First-principles data

1. orthorhombic Ba3Mg2Sn9 (Immm): r2SCAN imaginary part of the interband dielectric function at 3 eV 18, imaginary part of the interband dielectric function at 5 eV 4.3
2. tetragonal Ba2Zn4Sn3Bi (P-4m2): r2SCAN imaginary part of the interband dielectric function at 0.5 eV 37, imaginary part of the interband dielectric function at 0.75 eV 25, imaginary part of the interband dielectric function at 1 eV 14, imaginary part of the interband dielectric function at 1.25 eV 11, imaginary part of the interband dielectric function at 1.5 eV 15, imaginary part of the interband dielectric function at 2 eV 25
3. HfCo4Zn (F-43m): r2SCAN imaginary part of the interband dielectric function at 0.5 eV 85, imaginary part of the interband dielectric function at 0.75 eV 81, imaginary part of the interband dielectric function at 1 eV 56, imaginary part of the interband dielectric function at 1.25 eV 37, imaginary part of the interband dielectric function at 1.5 eV 23, imaginary part of the interband dielectric function at 2 eV 22
4. tetragonal SmAg2Ge2 (I4/mmm): r2SCAN imaginary part of the interband dielectric function at 3 eV 12, imaginary part of the interband dielectric function at 5 eV 9.1
5. BaRhPdSn2 (P4/nmm): r2SCAN imaginary part of the interband dielectric function at 0.5 eV 34, imaginary part of the interband dielectric function at 0.75 eV 46, imaginary part of the interband dielectric function at 1 eV 36, imaginary part of the interband dielectric function at 1.25 eV 32, imaginary part of the interband dielectric function at 1.5 eV 24, imaginary part of the interband dielectric function at 2 eV 12
6. orthorhombic MoNiPt2 (Pmmm): r2SCAN imaginary part of the interband dielectric function at 0.5 eV 47, imaginary part of the interband dielectric function at 0.75 eV 54, imaginary part of the interband dielectric function at 1 eV 46, imaginary part of the interband dielectric function at 1.25 eV 48, imaginary part of the interband dielectric function at 1.5 eV 46, imaginary part of the interband dielectric function at 2 eV 43
7. orthorhombic ScMnRu (Imma): r2SCAN imaginary part of the interband dielectric function at 3 eV 20, imaginary part of the interband dielectric function at 5 eV 8.9
8. hexagonal Sc3Ru3AlGe2 (P-62m): r2SCAN imaginary part of the interband dielectric function at 3 eV 23, imaginary part of the interband dielectric function at 5 eV 7.7